r2SCAN+rVV10 run on C₆H₄BO₂Br (C2/c) finished: average Bader volume of C = 10.1 Å³, average Bader volume of H = 6.5 Å³, average Bader volume of B = 2.6 Å³, average Bader volume of O = 16.5 Å³, average Bader volume of Br = 37.9 Å³
r2SCAN meta-GGA run on RbLi₂P (Pmmn) finished: average Bader volume of Rb = 32.2 Å³, average Bader volume of Li = 4.0 Å³, average Bader volume of P = 53.2 Å³
r2SCAN+U run on CoGaO₃ (R-3) finished: average Bader volume of Co = 7.2 Å³, average Bader volume of Ga = 7.1 Å³, average Bader volume of O = 10.4 Å³
r2SCAN meta-GGA run on LiY2TaO6 (R3) finished: average Bader volume of Li = 3.5 Å³, average Bader volume of Y = 12.8 Å³, average Bader volume of Ta = 9.1 Å³, average Bader volume of O = 15.1 Å³